Computed values

[r2SCAN] BaMn2ThO6 (P4/mmm): net moment m per formula unit = 8.0 μB
[r2SCAN+U] TiSnO4 (P-42_1m): total spin moment = 0.00 μB per formula unit
[r2SCAN+rVV10] In2HSe3Cl (Cm): magnetic moment = 0.00 μB/formula unit
[revPBE] MnCoSi (Pnma): magnetic moment = 2.94 μB/formula unit